Task: estimate the PBEsol result for LiRuIn2 (Fm-3m).
Answer: unit cell volume 264.6 Å³ and number of formula units Z 4

Q: What does mBEEF give for InGaAlAs3 (C222_1)?
A: The cell volume V is 591.8 Å³ and the number of atoms in the cell is 24.

Q: What does r2SCAN give for Mg2Ti3Pt23 (P2/m)?
A: The conventional cell volume is 428.1 Å³, the number of atoms in the cell is 28 and the volume per atom is 15.29 Å³.

Q: What does rev-vdW-DF2 give for tungsten(IV) sulfide (R-3m)?
A: The cell volume V (hexagonal axes, Z = 3) is 159.6 Å³.

Task: estimate the PBEsol result for TiOF (R-3m).
Answer: unit cell volume (hexagonal axes) 177.4 Å³ and number of atoms in the cell 18

Task: estimate the LDA result for potassium metatantalate (Cmcm).
Answer: volume of the unit cell 376.9 Å³ and number of atoms in the cell 20

Task: estimate the SevenNet-l3i5 (machine-learned potential) result for Ir4PdPtNi2Si8 (Cm).
Answer: volume of the unit cell 453.7 Å³ and number of formula units Z 2

Q: What does PBEsol give for Zr2VTe4 (C2/m)?
A: The unit cell volume is 346.3 Å³ and the number of formula units Z is 2.

Q: What does r2SCAN+rVV10 give for La2SiN2S2 (P21)?
A: The unit cell volume is 290.8 Å³, the number of formula units Z is 2 and the volume per atom is 20.77 Å³.

Task: estimate the r2SCAN result for La4MnOS6 (P6_3mc).
Answer: unit cell volume (Z = 2) 537.6 Å³ and volume per atom 22.40 Å³

Q: What does LAK give for PbSnTe2 (Pmm2) (remark: doubtful: it relaxed to a cell whose proportions differ from the given one's by over 8%)?
A: The unit cell volume (Z = 1) is 153.1 Å³ and the volume per atom is 38.27 Å³.

Q: What does r2SCAN+SOC give for Ba4LiZn (P4/mmm)?
A: The unit cell volume (6 atoms) is 282.4 Å³.

Q: What does PBEsol give for cubic perovskite barium metatitanate?
A: The conventional cell volume (5 atoms) is 62.57 Å³.

Task: estimate the MACE-MPA-0 (machine-learned potential) result for Mn4Fe8NiPd (C2).
Answer: unit cell volume 329.2 Å³ and number of formula units Z 2

Task: estimate the r2SCAN result for BaCr2SnS5 (P-1).
Answer: unit cell volume (36 atoms) 880.6 Å³

Q: What does vdW-DF2 give for Sr3Al (P4/mmm)?
A: The cell volume V (Z = 1) is 169.4 Å³.

Q: What does LDA give for Ti3Nb2Al2 (R-3m)?
A: The unit cell volume (hexagonal axes) is 338.0 Å³ and the number of atoms in the cell is 21.

Task: estimate the PBE result for TaMoRu4B4 (P1).
Answer: unit cell volume 112.3 Å³ and number of formula units Z 1

Task: estimate the PBE result for ZrCoP (F-43m).
Answer: cell volume V (Z = 4) 185.0 Å³

Task: estimate the SevenNet-l3i5 (machine-learned potential) result for ReFeAl (I4mm) (remark: doubtful: it relaxed to a cell whose proportions differ from the given one's by over 8%).
Answer: unit cell volume (Z = 2) 76.88 Å³

Q: What does PBEsol give for TiNbSi4 (F222)?
A: The volume of the conventional unit cell is 338.2 Å³, the number of atoms in the cell is 24 and the volume per atom is 14.09 Å³.

Task: estimate the PET-MAD-S 1.6 (machine-learned potential) result for Cd4TeSe3 (P-43m).
Answer: unit cell volume 243.3 Å³ and number of formula units Z 1

Q: What does r2SCAN+rVV10 give for Fr2ThI6 (Fm-3m)?
A: The volume of the unit cell (36 atoms) is 1725 Å³.

Task: estimate the MACE-MPA-0 (machine-learned potential) result for ScNi5 (P6/mmm).
Answer: unit cell volume 77.59 Å³ and number of formula units Z 1